At the PBEsol level, In2SSe2 (Cc) shows a transverse acoustic velocity v_T in polycrystalline form of 1.646 km/s and a θ_D from elastic constants of 179.6 K.

According to PET-OMat-S (machine-learned potential), rhombohedral ZrTaCoNi₃ (R3m) has a transverse acoustic velocity v_T in polycrystalline form of 2.564 km/s and a θ_D from elastic constants of 361.0 K.

According to PBEsol, orthorhombic YInO₃ has a transverse acoustic velocity v_T in polycrystalline form of 2.981 km/s and a θ_D from elastic constants of 425.4 K.

According to PBEsol, SrMnZnSb (P4/nmm) (remark: not the ground state) has a transverse acoustic velocity v_T in polycrystalline form of 1.432 km/s and a θ_D from elastic constants of 168.0 K.

At the r²SCAN level, TiWCo9Cu (R3m) (remark: doubtful) shows a transverse acoustic velocity v_T in polycrystalline form of 2.827 km/s and a θ_D from elastic constants of 420.4 K.

At the HSE06 level, orthorhombic Mo₂PtNi (Pmm2) shows a transverse acoustic velocity v_T in polycrystalline form of 3.051 km/s and a θ_D from elastic constants of 422.2 K.

According to rVV10, monoclinic RbTaOI₂Br₂ (C2) has a transverse acoustic velocity v_T in polycrystalline form of 1.581 km/s and a θ_D from elastic constants of 166.3 K.

At the PBEsol level, tetragonal Sc₂MnAuC (P4/mmm) (remark: not the ground state) shows a transverse acoustic velocity v_T in polycrystalline form of 3.053 km/s and a θ_D from elastic constants of 404.4 K.

At the PBEsol level, tetragonal Cr₃FeCo₄ (I4/mmm) (remark: doubtful) shows a transverse acoustic velocity v_T in polycrystalline form of 4.111 km/s, a θ_D from elastic constants of 622.7 K and a spin polarization ratio near the Fermi energy of -0.32 %.

At the MACE-MPA-0 (machine-learned potential) level, tetragonal Pd₄CuNiIn₆ (I4/mmm) shows a transverse acoustic velocity v_T in polycrystalline form of 1.522 km/s and a θ_D from elastic constants of 198.0 K.

According to PBEsol, monoclinic Y₆Al₅InO₁₈ (Cm) has a transverse acoustic velocity v_T in polycrystalline form of 4.116 km/s and a θ_D from elastic constants of 598.3 K.

According to PBEsol, tetragonal LaTi₂GaC (P4/mmm) has a transverse acoustic velocity v_T in polycrystalline form of 2.907 km/s and a θ_D from elastic constants of 367.0 K.

According to PET-MAD-S 1.6 (machine-learned potential), monoclinic Sr₅CaGa₄As₈ (C2) has a transverse acoustic velocity v_T in polycrystalline form of 2.420 km/s and a θ_D from elastic constants of 268.5 K.

At the PBEsol level, MnPd5 (P-62m) (remark: not the ground state) shows a transverse acoustic velocity v_T in polycrystalline form of 2.167 km/s and a θ_D from elastic constants of 298.4 K.

According to MACE-MPA-0 (machine-learned potential), ZrCu2SiGe (Cmcm) has a transverse acoustic velocity v_T in polycrystalline form of 2.882 km/s and a θ_D from elastic constants of 389.6 K.

According to PBEsol, Ir2Si (Fm-3m) has a transverse acoustic velocity v_T in polycrystalline form of 2.168 km/s and a θ_D from elastic constants of 298.1 K.